formula  symmetry  functional  result
YIn3O6  P1, No. 1  r2SCAN meta-GGA  unit-cell volume 1085 Å³; number of atoms in the cell 80
CuGaTe2  P3m1  r2SCAN meta-GGA  unit cell volume (Z = 1) 110.3 Å³; volume per atom 27.57 Å³
Sr4Al2Ir2SbAsO6  P4mm, No. 99  r2SCAN meta-GGA  unit-cell volume (Z = 1) 249.8 Å³
In2PAs  R3m  DFT (PBE)  unit-cell volume (hexagonal axes) 335.9 Å³; number of atoms in the cell 12
SrMgSi  Pnma, No. 62  DFT (PBE)  unit cell volume 305.9 Å³; number of atoms in the cell 12
ScGa3Al2N6  P2, No. 3  r2SCAN meta-GGA  unit-cell volume (12 atoms) 138.8 Å³
LaAgSeTe  P21/c  DFT (PBE)  cell volume V (Z = 4) 434.4 Å³; volume per atom 27.15 Å³
K2Tl3InBr6  C2, No. 5  r²SCAN+SOC  unit-cell volume 878.9 Å³; number of atoms in the cell 24; volume per atom 36.62 Å³